First-principles data

We ran MACE-MPA-0 (machine-learned potential) on CdCu2Sr2O2Se2 [I4/mmm, no. 139] and found that its conventional cell volume is 335.6 Å³ and its number of formula units Z is 2.

When ordered InP0.25As0.75 [Pmm2, no. 25] is calculated with PBE, the unit-cell volume (8 atoms) is 230.6 Å³.

We ran r²SCAN on TiO2-II and found that its unit cell volume is 122.6 Å³ and its number of formula units Z is 4.

We ran PBE on ZnLa [Pm-3m, no. 221] and found that its unit cell volume is 53.27 Å³ and its number of formula units Z is 1.

When GeSiH3 [C2/m] is calculated with r2SCAN+rVV10, the unit cell volume is 290.8 Å³ and the number of atoms in the cell is 20.

When Mo4Ru [I4/mmm, no. 139] is calculated with MACE-MPA-0 (machine-learned potential), the conventional cell volume is 156.6 Å³ and the number of formula units Z is 2.

When ZnCu4Pt4 [I4/mmm, no. 139] is calculated with r²SCAN, the volume of the conventional unit cell is 244.6 Å³ and the number of formula units Z is 2.

We ran PET-MAD-S 1.6 (machine-learned potential) on KCs5H4F2 [C2/m, no. 12] and found that its conventional cell volume is 684.9 Å³ and its number of formula units Z is 2.

When TiGeSiN4 [Cm, no. 8] is calculated with optB88-vdW, the cell volume V is 282.3 Å³ and the number of formula units Z is 4.

We ran r²SCAN on Ir2ZrAs2 [I4/mmm, no. 139] and found that its volume of the conventional unit cell (10 atoms) is 173.1 Å³ and its volume per atom is 17.31 Å³.

When Si3Ge2Sn [P3m1] is calculated with revPBE+SOC, the volume of the unit cell (Z = 1) is 146.1 Å³.

When AlCo6Rh [P-6m2, no. 187] is calculated with PBEsol, the volume of the unit cell (Z = 1) is 89.00 Å³ and the volume per atom is 11.13 Å³.

When α-GaF3 is calculated with r²SCAN, the cell volume (hexagonal axes) is 276.5 Å³ and the number of atoms in the cell is 24.

When Sn2SeSC2N2F2 [Pmn2_1, no. 31] is calculated with rev-vdW-DF2, the volume of the unit cell (Z = 2) is 400.2 Å³ and the volume per atom is 20.01 Å³.

We ran mBEEF on Na2SrO2 [P-3m1] (remark: doubtful: the cell isn't fully relaxed) and found that its volume of the conventional unit cell (Z = 1) is 75.74 Å³.

We ran GFN1-xTB (tight binding) on ordered Sn0.25Ge0.125Si0.625 [Pm, no. 6] and found that its unit-cell volume (8 atoms) is 195.7 Å³.